Simulation summary

Within r2SCAN shifted to the HSE06 gap, AlFeS7Y3 [P6_3] is found to have a calculated absorption onset relative to the band gap of 0.36 eV, a direct absorption onset at α = 10 μm⁻¹ of 3.61 eV, a direct absorption coefficient at 589 nm of 0.00 per μm and a limiting efficiency of a 0.5-micrometre-thick solar cell based on the direct absorption spectrum of 3.6 %.

barium hexafluorostannate [R-3m] was studied in DFT-r2SCAN, where its modulus of rigidity equals 25.0 GPa, its Young's modulus equals 65.4 GPa, its Poisson ratio (ν) equals 0.31, its density ρ equals 5.08 g/cm^3, its bulk modulus equals 56.6 GPa and its Ranganathan–Ostoja-Starzewski anisotropy index equals 0.67.

Within r2SCAN+U, MnO8Se2Zn [I-4m2] is found to have a formation energy relative to the convex hull of 118 meV per atom and a density ρ of 4.75 g/cm^3.

Within r2SCAN+rVV10, GePbSeTe [R3m] is found to have a density ρ of 7.14 g/cm^3, an energy relative to competing phases of 44 meV per atom and an E_coh per atom of 3.40 eV atom⁻¹.

C30H16N4 [P-1] was studied in r2SCAN+rVV10, where its Bader partial charge averaged over C sites equals 0.12 e, its Bader partial charge averaged over H sites equals 0.08 e and its Bader partial charge averaged over N sites equals -1.23 e.

Within a dielectric-dependent hybrid+SOC, the K0.5Ag0.5SbO3/KTa0.25Nb0.75O3 heterojunction, strained to K0.5Ag0.5SbO3 (001) is found to have a ΔEv (K0.5Ag0.5SbO3 relative to KTa0.25Nb0.75O3) of 0.495 eV, a calculated bandgap of K0.5Ag0.5SbO3 of 1.126 eV and a calculated bandgap of KTa0.25Nb0.75O3 of 3.087 eV.

Within r2SCAN+rVV10, LiPb2YTe4 [P2/m] is found to have a calculated smallest direct gap of 1.15 eV and a calculated electronic band gap Eg with SOC included of 0.53 eV.

Within DFT-r2SCAN, Mo3Nb2W2 [C2/m] is found to have a lightness (L*) of 80, a CIELAB red-green coordinate a* of 2, a b* of 0.00 and a chroma C* of 2.

RhS3Y4 [Cmmm] was studied in DFT-r2SCAN, where its stiffness coefficient c44 equals 40.2 GPa, its stiffness coefficient c55 equals 75.9 GPa and its stiffness coefficient c66 equals 33.1 GPa.

Al8Mo [I4/mmm] was studied in DFT-PBEsol (remark: without LO-TO splitting), where its maximum zone-center phonon frequency (no LO-TO splitting) equals 331 1/cm.

Within DFT-PBEsol, AlAs2In2N [P3m1] is found to have an E_f of -0.16 eV atom⁻¹.

Within r2SCAN+U, Co3F8Li2 [C2/m] is found to have a magnetization of 0.70 T.